* Cu₂HgSiSeS₂Te (space group Cm, monoclinic): PET-OMAD-S (machine-learned potential) K0 65 GPa
* Sc3RhIn3Ge2 (space group P-62m): r2SCAN K0 98 GPa